Simulation summary

When a 2D form of ordered PdTeSe0.5S0.5 (P3m1) (N = 2 layers) is calculated with r²SCAN, the density of states within about 0.2 eV of the Fermi level is 0.410 states/eV per atom. When Mg2Y3Au3Zn (Amm2) is calculated with optB88-vdW, the density of states within about 0.2 eV of the Fermi level is 0.732 states/eV per atom. When Ti2RuCoSb2 (R3m) is calculated with r²SCAN, the density of states within about 0.2 eV of the Fermi level is 0.853 states/eV per atom. When the (11-20) surface plane of ZrPdAg (P63/mmc) (9.4 Å slab) is calculated with r²SCAN, the density of states within about 0.2 eV of the Fermi level is 0.861 states/eV per atom. When Hf4AuZn (Cmmm) is calculated with AM05, the density of states within about 0.2 eV of the Fermi level is 0.561 states/eV per atom. When PdNi3Ge2 (P4mm) is calculated with WC, the density of states within about 0.2 eV of the Fermi level is 0.211 states/eV per atom. We ran r²SCAN on Heusler GdPd2In and found that its density of states within about 0.2 eV of the Fermi level is 0.527 states/eV per atom, its mean Fermi velocity is 6.678 10⁵ m/s, its spin polarisation near the Fermi level is 1.20 % and its largest spin moment on one atom is 7.115 μB. We ran r²SCAN on Mg2Sc6O (Fm-3m) (-3.6% equibiaxial strain in (001)) and found that its density of states within about 0.2 eV of the Fermi level is 1.040 states/eV per atom, its energy relative to the unstrained cell is 19.83 meV/atom and its mean in-plane stress, positive in tension is -4.463 GPa. When RaN2 (C2/c) is calculated with GGA-PBEsol, the density of states within about 0.2 eV of the Fermi level is 0.563 states/eV per atom. When LaAlO (P4/nmm) (-1% equibiaxial strain in (001)) is calculated with GGA-PBEsol, the density of states within about 0.2 eV of the Fermi level is 0.556 states/eV per atom, the energy relative to the unstrained cell is 1.687 meV/atom and the mean in-plane stress, positive in tension is -1.140 GPa. We ran v2-sregTM on Y2ZrIr3 (P4/mmm) (+2% biaxial strain in the (001) plane, other dimensions held) (remark: doubtful) and found that its density of states within about 0.2 eV of the Fermi level is 0.580 states/eV per atom. We ran optB88-vdW on 2H-NbSe2 (P63/mmc) and found that its density of states within about 0.2 eV of the Fermi level is 0.997 states/eV per atom. When half-Heusler MgAuSn is calculated with r²SCAN, the density of states within about 0.2 eV of the Fermi level is 0.336 states/eV per atom and the mean Fermi velocity is 10.36 10⁵ m/s. We ran WC on Sc5Ag4Si (P4/mmm) (remark: doubtful: the average over energy may be far from the value at the Fermi level itself, and can even change the other way) and found that its density of states within about 0.2 eV of the Fermi level is 0.911 states/eV per atom. We ran r2SCAN+rVV10 on the (10-10) surface plane of Ni2AgIn (P-3m1) (5.8 Å slab) and found that its density of states within about 0.2 eV of the Fermi level is 0.957 states/eV per atom. When the (100) surface of Rb3O4F (I4/mmm) (6.1 Å film) is calculated with r2SCAN+D3(BJ), the density of states within about 0.2 eV of the Fermi level is 1.707 states/eV per atom. When the (0001) surface of Au2CuZn4 (R-3m) (13.6 Å film) is calculated with GGA-PBEsol, the density of states within about 0.2 eV of the Fermi level is 0.272 states/eV per atom. We ran MN15-L on WPd3 (I4/mmm) (under 2.5 GPa pressure) and found that its density of states within about 0.2 eV of the Fermi level is 0.635 states/eV per atom and its mean Fermi velocity is 4.164 10⁵ m/s. When LaNiBi2 (P4/nmm) (at the lattice parameters of LaNiSb2) is calculated with HSE06, the density of states within about 0.2 eV of the Fermi level is 0.500 states/eV per atom. When Fe2Co2Si (R-3m) (on the lattice of Fe2Co2Al) is calculated with GGA-PBEsol, the density of states within about 0.2 eV of the Fermi level is 0.692 states/eV per atom, the spin polarisation near the Fermi level is -32.64 %, the largest spin moment on one atom is 2.387 μB, the magnetocrystalline anisotropy (positive for an easy axis) is 0.046 meV/atom, the magnetocrystalline anisotropy per volume (positive for an easy axis) is 0.664 MJ/m³ and the orbital moment of the most magnetic element is 0.051 μB. When the (100) surface plane of VPd2 (Immm) (9.4 Å slab) is calculated with HISS, the density of states within about 0.2 eV of the Fermi level is 0.539 states/eV per atom. When LaTiAs (P4/nmm) is calculated with MS-PBEl, the density of states within about 0.2 eV of the Fermi level is 0.871 states/eV per atom. We ran GGA-PBEsol on the (010) surface plane of Cu3AsSe4 (Pmn21) (13.4 Å slab) and found that its density of states within about 0.2 eV of the Fermi level is 0.508 states/eV per atom. We ran N12 on AuNi2Sn (P4/mmm) and found that its density of states within about 0.2 eV of the Fermi level is 0.538 states/eV per atom, its mean Fermi velocity is 4.105 10⁵ m/s, its Drude plasma energy (mean over directions) is 4.584 eV, its Drude plasma energy (in the basal plane) is 4.888 eV, its Drude plasma energy (along c) is 3.904 eV and its resistivity times mean free path, ρλ (mean over directions) is 11.94 10⁻¹⁶ Ω m². We ran GGA-PBEsol on ScRh5Sb (P4/mmm) (at the lattice parameters of ScPd5Sb) and found that its density of states within about 0.2 eV of the Fermi level is 1.117 states/eV per atom. When Mg5RhCu (P4/mmm) is calculated with LDA, the density of states within about 0.2 eV of the Fermi level is 0.390 states/eV per atom. When NbCr3Al2C2 (P3m1) (-3% equibiaxial strain in (0001)) is calculated with PBEsol+SOC (remark: doubtful: the average over energy may be far from the value at the Fermi level itself, and can even change the other way), the density of states within about 0.2 eV of the Fermi level is 0.688 states/eV per atom. We ran r²SCAN on BaZnSb2 (I4/mmm) (at the lattice parameters of BaZnBi2) and found that its density of states within about 0.2 eV of the Fermi level is 0.155 states/eV per atom. When PtAlIn (P4/nmm) (uniaxial [100] strain of +0.75%) is calculated with HSE06, the density of states within about 0.2 eV of the Fermi level is 0.339 states/eV per atom, the energy relative to the unstrained cell is 0.185 meV/atom and the uniaxial stress, positive in tension is 0.427 GPa. When the (010) surface plane of Ag5Al (Cmmm) (18.1 Å slab) is calculated with LDA (remark: doubtful), the density of states within about 0.2 eV of the Fermi level is 0.304 states/eV per atom. When Sc2TiN3 (P-3m1) is calculated with WC, the density of states within about 0.2 eV of the Fermi level is 0.232 states/eV per atom. We ran v2-sregTM on In3NAs2 (P3m1) (+3% uniaxial strain along [0001], other dimensions held) and found that its density of states within about 0.2 eV of the Fermi level is 0.142 states/eV per atom.